First-principles data

| compound | symmetry | case | functional | remark | result |
|---|---|---|---|---|---|
| Ba8PtAg2Au | P2/m | - | r²SCAN | - | E_f -0.40 eV per atom |
| MgHgCd2Se4 | I-42m | - | HSE06 + SOC | - | equilibrium electron-hole pair density of the undoped crystal at 900 K 2.4e+15 cm⁻³ |
| Bi2NiMnO6 | P21/c | - | r2SCAN+U | - | elastic shear modulus 69 GPa; Young's modulus E 177 GPa |
| NiAu2GaO6 | C2/c | at 300 K | r2SCAN+U | - | median free path of the heat carriers 76 nm; κ-weighted median phonon speed 2.9 km s⁻¹; median lifetime of heat-carrying phonons 22 ps |
| CsHS2O6F2 | C2/c | holes | HSE06 + SOC | The holes are so heavy that they may hop rather than move in bands, which the calculation assumes | peak thermoelectric power factor per relaxation time at 300 K 3.8 ×10¹⁰ W/(m K² s); peak thermoelectric power factor per relaxation time at 600 K 2.6 ×10¹⁰ W/(m K² s); peak thermoelectric power factor per relaxation time at 900 K 2.0 ×10¹⁰ W/(m K² s) |
| NbMo2Se2Te4 | P3m1 | - | BEEF-vdW | - | E_f -0.43 eV per atom |
| Cd2Zn5S5Se2 | R3m | - | Stillinger-Weber (force field) | - | bulk modulus B0 78 GPa |
| YPtCuSn2 | I-4m2 | - | r²SCAN | - | Y 4d partial density of states at the Fermi level per eV per Y atom 0.62; Pt 5d partial density of states at the Fermi level per eV per Pt atom 0.23; Cu 3d partial density of states at the Fermi level per eV per Cu atom 0.11; Sn 5s partial density of states at the Fermi level per eV per Sn atom 0.045; Sn 5p partial density of states at the Fermi level per eV per Sn atom 0.27 |
| IrO2(110) grown on Cu2CdSnTe4(001) | - | - | r2SCAN+rVV10 | this method failed a lab check: work of separation | work of separation W_sep 0.970 J/m^2 |
| Sr2AuAl3 | Fmmm | - | r²SCAN | - | luminous transmittance of a 10 nm thick film 60 %; width of the photon-energy range with hyperbolic dispersion 0.00 eV; average interband contribution to Im(ε) in the 800–2500 nm range 36 |
| Fm-3m Ca(110) on Pnma LaFeO3(100) | - | - | r2SCAN+rVV10 | - | shortest interatomic distance across the interface 2.20 Å; dipole-induced potential shift at the interface -0.842 eV |
| hexagonal antiperovskite Ba3SbN | - | - | r2SCAN+rVV10 | - | E_f -1.13 eV per atom |
| Ag2BeGeS4 | I-4 | erbium dopant on a silver site, 2c (0, 0.5, 0.25) | r2SCAN with HSE06 band edges | further charges may be stable; 4f levels left out | E(2+/0) - E_VBM 1.58 eV; E_CBM - E(2+/0) 1.07 eV |
| ZrSi2(001) grown on LaRu2(110) | - | - | r2SCAN+rVV10 | - | work of separation W_sep 4.05 J/m^2; shortest interatomic distance across the interface 2.33 Å; Φ(ZrSi2) − Φ(LaRu2) 0.85 eV |
| orthorhombic Bi2Se3 | - | zirconium dopant on a bismuth site, 4c position, (x, y, z) = (0.01, 0.25, 0.17), growth chemical potentials minimizing the defect's E_form | r2SCAN+rVV10 with HSE06 band edges | - | defect formation energy at the valence band maximum (q = +1) -0.46 eV; defect formation energy at the valence band maximum (q = 0) 1.07 eV |
| CuGaSn2O6 | R3 | - | MACE-MPA-0 (machine-learned potential) | - | lowest zone-centre optic mode frequency (negative when imaginary) 59.31 1/cm |
| Pu3Co | Cmcm | non-spin-polarized | r²SCAN | - | calculated band gap 0.00 eV |
| Rb2SnI6 | Fm-3m | p-type carriers | r2SCAN + SOC | The undoped crystal's own electrons and holes change the coefficient by 10 μV/K or more up to 10¹⁹ per cm³ at 300 K, up to 10²⁰ at 600 K and up to 10²⁰ at 900 K, and the second set's often at heavier doping and lower temperature too. Those values, of which some even have their sign reversed, hang on the gap, and on giving electrons and holes the same relaxation time. r2SCAN usually makes a gap too narrow. HSE06 gives these bands a gap of 0.56 eV | maximum S²σ/τ at 300 K for abs(S) ≥ 100 μV/K 7.4 ×10¹⁰ W/(m K² s) |
| BaCa4Ag5 | P4/mmm | - | r²SCAN | metallic, and in good metals electrons carry most of the heat | K/G 2.34; vl 3.32 km s⁻¹; vt 1.73 km s⁻¹; mean acoustic wave velocity 1.94 km s⁻¹; Debye temperature 193 K; glass limit of κ_lat 0.42 W/mK |
| RbCuHfSe3 | P21/m | - | r2SCAN+rVV10 shifted to the HSE06 gap | - | calculated absorption onset relative to the band gap 0.80 eV; photon energy hν at the 10 per micron onset of direct absorption 2.75 eV; α at 589 nm (direct transitions only) 1.4 per μm; ideal PCE at 0.5 μm absorber thickness (direct transitions only) 18.8 % |
| NaHgGaF6 | P-31c | - | r2SCAN shifted to the HSE06 gap | - | ordinary refractive index at 589 nm 1.54; refractive index for 589 nm light polarised parallel to the c-axis 1.49 |
| ZnSeO4 | Cmcm | - | r²SCAN | - | mean force-constant self-term for Zn 128 N/m; mean force-constant self-term for Se 923 N/m; mean force-constant self-term for O 265 N/m |
| CoNiSi | Pnma | - | r²SCAN | - | crystal density 7.58 g/cm3; ΔE vs. competing phases 6 meV atom⁻¹; E_coh per atom 5.10 eV per atom; DOS at the Fermi level 0.53 per eV per atom |
| Sr2BiPdO6 | P21/c | - | HSE06 | - | calculated fundamental gap including spin–orbit effects 0.00 eV |